DFT results

| formula | space group | case | theory | calculated bandgap energy [eV] | experiment |
|---|---|---|---|---|---|
| tetragonal RbKAu<sub>4</sub>As<sub>2</sub> | I-4 | - | r2SCAN+rVV10 | 0.53 | - |
| trigonal InSi<sub>2</sub>Sb | P-3m1 | - | r2SCAN+rVV10 | 0.00 | - |
| B4 MgSe | - | ε<sub>biax</sub> = +1% in the (0001) plane | GW (G0W0 from r2SCAN) | 4.36 | unstrained MgSe (zincblende, F-43m): band gap 4.0 eV |
| monoclinic KSr<sub>3</sub>Br<sub>7</sub> | C2/m | - | HSE06 | 5.06 | - |
| GaAl4P5 | I-4 | +0.5% biaxial strain in the (110) plane | DD-PBE0 | 2.26 | - |
| monoclinic HgSn<sub>3</sub>SbAs (010) | P2<sub>1</sub>/m | 8.2 Å thick | HSE06 | 0.00 | - |
| orthorhombic Ca<sub>2</sub>NiFeN<sub>2</sub> | Pmmm | - | HSE06 | 0.05 | - |
| RbKNa2Se2 | P4mm | - | HSE06 | 2.99 | - |
| trigonal HfTiSnO<sub>6</sub> | P312 | pressurized to 1.5 GPa | mTASK | 3.34 | - |
| tetragonal CdSc<sub>2</sub>Ni | P4/mmm | - | PBEsol | 0.00 | - |
| hexagonal Ga<sub>4</sub>SbAs<sub>3</sub> | P6<sub>3</sub>mc | - | HSE06 | 0.91 | GaAs0.75Sb0.25 (alloy, F-43m): band gap 1.08 eV (film, 300 K, photoemission) |
| orthorhombic ScGaO<sub>3</sub> | Pnma | - | r2SCAN | 5.20 | - |
| In<sub>0.75</sub>Ga<sub>6.25</sub>Te<sub>10</sub> | R32 | random substitutional alloy | HSE06 | 1.60 | - |
| rhombohedral VW<sub>6</sub>O<sub>12</sub> | R-3 | - | HSE06 | 1.28 | - |
| orthorhombic HfTiTa<sub>14</sub> | Cmmm | - | r2SCAN | 0.00 | - |
| Pd7InSb2 | I4/mmm | - | r2SCAN | 0.00 | - |